CaLaIrZn in Amm2 by BLYP -> unit cell volume (Z = 2) 205.0 Å³, volume per atom 25.62 Å³
cubic Ho3ScAs4 in Pm-3m by DFT-r2SCAN -> volume of the unit cell 186.4 Å³, number of formula units Z 1
rock-salt CsF in Fm-3m by MACE-MPA-0 (machine-learned potential) -> unit-cell volume (8 atoms) 226.3 Å³, volume per atom 28.29 Å³
triclinic CuW2Cl10 in P-1 by r2SCAN+U+rVV10 -> unit cell volume (Z = 2) 630.2 Å³
orthorhombic BaLaCuS3 in Pnma by DFT-r2SCAN -> volume of the conventional unit cell (Z = 4) 570.5 Å³
rhombohedral BiIrF6 in R-3m by DFT-r2SCAN -> unit cell volume (hexagonal axes) 294.2 Å³, number of formula units Z 3
orthorhombic Ba2MnS3 in Pnma by r2SCAN+rVV10 -> unit cell volume 644.4 Å³, number of atoms in the cell 24, volume per atom 26.85 Å³
Ag3TeBr in R3 by r2SCAN+rVV10 -> unit cell volume (hexagonal axes, Z = 3) 370.9 Å³, volume per atom 24.73 Å³
cubic ZnMn2Se4 in Fd-3m by DFT-PBE -> unit-cell volume 1218 Å³, number of formula units Z 8, volume per atom 21.74 Å³
orthorhombic NbSe2 in Fmm2 by DFT (LDA) -> volume of the unit cell 253.7 Å³, number of atoms in the cell 12
monoclinic Cu2GeS3 by HSE06+D3 -> cell volume V (Z = 4) 427.9 Å³, volume per atom 17.83 Å³
tetragonal PaHf2O6 in P4_2/mnm by DFT-PBE -> volume of the conventional unit cell 252.0 Å³, number of formula units Z 2
tetragonal RuSi2 in I4/mcm by HSEsol -> conventional cell volume 163.0 Å³, number of atoms in the cell 12, volume per atom 13.58 Å³
Cu3Au-type NiPt3 by DFT-PBE -> volume of the unit cell (Z = 1) 58.23 Å³
MnPd2 in Immm by DFT-HSE06 (remark: not the ground state) -> cell volume 92.59 Å³, number of atoms in the cell 6
rhombohedral Mn2SbBi in R-3m by DFT-PBEsol -> cell volume (hexagonal axes) 257.7 Å³, number of atoms in the cell 12